Computed values

Formula	Symmetry	Theory	Remark	Result
Fe₃Ir₃Ga₂ intermetallic	P4/mmm	DFT-r2SCAN	-	unit-cell volume 106.0 Å³; number of atoms in the cell 8
Cr₃Pd intermetallic	Pm3̄n	DFT-HSE06	-	unit-cell volume 96.42 Å³; number of formula units Z 2; volume per atom 12.05 Å³
chalcopyrite CdSnAs₂	I4̄2d	DFT (LDA)	-	unit-cell volume (Z = 4) 431.5 Å³
stephanite (Ag₅SbS₄)	-	DFT-HSE06	-	unit-cell volume 880.0 Å³; number of atoms in the cell 40
K2CdSiSe4	I-42m	DFT-HSE06	-	unit-cell volume 518.5 Å³; number of formula units Z 2
AcBi₂ intermetallic	P2₁/c	r2SCAN+rVV10	-	unit-cell volume (Z = 4) 427.9 Å³; volume per atom 35.66 Å³
HfZr₂Ir₂Cu intermetallic	C2/m	SevenNet-0 (machine-learned potential)	doubtful: it relaxed to a cell whose proportions differ from the given one's by over 8%	unit-cell volume 430.0 Å³; number of formula units Z 4
Nb₃Zr₃VBi₂ intermetallic	P6̄2m	DFT-r2SCAN	-	unit-cell volume (9 atoms) 188.4 Å³
Hg2Zn2SSe3	R3m	r2SCAN+D3(BJ)+SOC	-	unit-cell volume (hexagonal axes) 589.7 Å³; number of atoms in the cell 24
MoSi2-type Ti₂Zn	-	r2SCAN+rVV10	-	unit-cell volume 95.58 Å³; number of formula units Z 2
Ta2O5	Pmmn	DFT-PBEsol	-	unit-cell volume 193.8 Å³; number of formula units Z 2
In₂Ga₃AlAsP₅	Cm	DFT-PBEsol	-	unit-cell volume (24 atoms) 532.4 Å³; volume per atom 22.18 Å³
VNb₃CN₃	P3m1	DFT-HSE06	-	unit-cell volume 82.12 Å³; number of formula units Z 1
TiSi₂O₆	C222	DFT-PBE	-	unit-cell volume (18 atoms) 290.6 Å³
barium iron bismuth oxide Ba₂FeBiO₆	Fm3̄m	DFT-r2SCAN	not the ground state	unit-cell volume 570.2 Å³; number of atoms in the cell 40
silver hafnium fluoride Ag₃HfF₇	Cm	LC-ωPBE	-	unit-cell volume 347.7 Å³; number of atoms in the cell 22; volume per atom 15.80 Å³
InAl₃PAs₃	P3m1	MS-B86bl	-	unit-cell volume 192.0 Å³; number of formula units Z 1
Gd12Ta3AsO28	C2/m	DFT-r2SCAN	-	unit-cell volume 1177 Å³; number of atoms in the cell 88
lead telluride PbTe	P6₃/mmc	WC	-	unit-cell volume 135.1 Å³; number of formula units Z 2
Mg2HgSe2Te	Cm	DFT-r2SCAN	-	unit-cell volume (12 atoms) 354.0 Å³
Ag₂GeTe₂	P3̄m1	DFT-PBE	-	unit-cell volume 129.0 Å³; number of atoms in the cell 5; volume per atom 25.81 Å³
Mg₂SeBr₂	R3̄m	r2SCAN+rVV10	-	unit-cell volume (hexagonal axes, 15 atoms) 360.2 Å³
scandium zirconium cobalt silicide ScZrCoSi₂	C2/m	DFT-r2SCAN	-	unit-cell volume (Z = 4) 318.0 Å³; volume per atom 15.90 Å³
scandium gallium oxide ScGaO₃	R32	DFT-PBEsol	-	unit-cell volume (hexagonal axes) 320.4 Å³; number of atoms in the cell 30; volume per atom 10.68 Å³
GaSeF	P6₃mc	DFT-r2SCAN	-	unit-cell volume (Z = 2) 95.48 Å³
TiNiGa	P-62m	DFT-PBEsol	-	unit-cell volume (9 atoms) 120.8 Å³; volume per atom 13.42 Å³
MoOBr₂	C2/c	HSE06+D3	-	unit-cell volume 785.6 Å³; number of atoms in the cell 32
CNCl	P3̄m1	r2SCAN+D4	-	unit-cell volume (6 atoms) 160.7 Å³; volume per atom 26.79 Å³
tetragonal double perovskite Sr₂CaWO₆	-	DFT-HSE06	-	unit-cell volume (Z = 2) 276.4 Å³
Y₄Ir₃Au intermetallic	P4/mmm	DFT-r2SCAN	-	unit-cell volume 165.4 Å³; number of formula units Z 1; volume per atom 20.67 Å³
NaYIr5Ag5	Cmm2	MACE-MPA-0 (machine-learned potential)	-	unit-cell volume 462.2 Å³; number of formula units Z 2
ordered Sn₀.₂₅Ge₀.₇₅Se	Pm	DFT (LDA)	-	unit-cell volume (8 atoms) 178.8 Å³; volume per atom 22.35 Å³